DFT results

Task: estimate the DFT-r2SCAN result for orthorhombic IrSi2 [No. 64].
Answer: M_tot per f.u. 0.00 μ_B

Task: estimate the DFT-PBE result for trigonal BaLa2Au3Ge3 [No. 156].
Answer: net magnetic moment 0.00 μB/formula unit

Task: estimate the DFT-r2SCAN result for orthorhombic Y3AlO6 [No. 36].
Answer: total magnetic moment 0.00 μB/formula unit

Task: estimate the DFT-r2SCAN result for tetragonal Sr2MnTe2F2 [No. 115].
Answer: net magnetic moment 0.00 μB per formula unit

Q: What does DFT-r2SCAN give for cubic LiPt4Sn7 [No. 215]?
A: The total magnetic moment per formula unit is 0.00 μB.

Q: What does DFT-r2SCAN give for monoclinic Ba3(BO3)2 [No. 15]?
A: The magnetic moment is 0.00 μB/formula unit.

Q: What does HSEsol give for tetragonal Cu16Hg8Si7PoTe32 [No. 111]?
A: The total spin moment is 0.00 μB/formula unit.

Task: estimate the DFT-r2SCAN result for hexagonal BaTi3Ga5 [No. 194] (remark: the magnetic order is undecided).
Answer: total spin moment per formula unit 0.00 μB

Task: estimate the DFT-r2SCAN result for orthorhombic Y3RhO [No. 63] (remark: the magnetic order is undecided).
Answer: M_tot per f.u. 0.28 μ_B

Q: What does DFT-r2SCAN give for rhombohedral ScMn2Co3 [No. 166]?
A: The net moment per formula unit is 11.74 μB.

Q: What does DFT-r2SCAN give for tetragonal Co2NiAlC [No. 123]?
A: The net magnetic moment is 0.00 μB/formula unit.

Q: What does r²SCAN+rVV10 give for orthorhombic Cs2CeO3 [No. 36]?
A: The total magnetic moment is 0.00 μB/formula unit.

Q: What does DFT-r2SCAN give for tetragonal YRh2P2 [No. 139]?
A: The net magnetic moment is 0.00 μB per formula unit.

Q: What does r²SCAN+U give for triclinic Sr6YMn(BO3)6 [No. 2] (remark: the magnetic order is undecided)?
A: The total spin moment is 4.00 μB/formula unit.

Task: estimate the DFT-PBEsol result for orthorhombic TaIrCoNi [No. 47].
Answer: total spin moment 0.60 μB/formula unit

Q: What does DFT-r2SCAN give for monoclinic Cu2Ti2O5 [No. 15]?
A: The total magnetic moment is 0.00 μB per formula unit.

Q: What does HISS give for orthorhombic CsUZrTe5 [No. 51] (remark: doubtful; other calculations of this phase find no net moment)?
A: The magnetic moment is 2.38 μB/formula unit.

Task: estimate the DFT-r2SCAN result for orthorhombic Mn3Co [No. 71] (remark: the magnetic order is undecided).
Answer: total magnetic moment per formula unit 0.00 μB

Q: What does DFT-HSE06 give for delafossite CuGaO2 [R-3m]?
A: The net moment is 0.00 μB/formula unit.

Task: estimate the DFT-r2SCAN result for rhombohedral Y2GaSbSe [No. 166].
Answer: magnetic moment per formula unit 0.00 μB

Q: What does r²SCAN+rVV10 give for Ag2CdSiS4 [Pmn21]?
A: The magnetic moment is 0.00 μB per formula unit.

Task: estimate the r²SCAN+D4 result for tetragonal V5Ge3 [No. 140] (remark: in its own antiferromagnetic order).
Answer: magnetic moment per formula unit 0.00 μB

Task: estimate the DFT-r2SCAN result for tetragonal Fe5Pb [No. 123] (remark: another spin order may be lower).
Answer: magnetic moment 13.86 μB/formula unit

Q: What does r²SCAN+rVV10 give for orthorhombic Au3In20TiSe32 [No. 42] (remark: the magnetic order is undecided)?
A: The magnetic moment per formula unit is 0.00 μB.